Calculated properties

According to PBEsol, Fe2Mn3Pt2Ni (No. 25) (biaxially strained by +3% in the (001) plane) has a net magnetization of 1.60 Bohr magnetons per atom.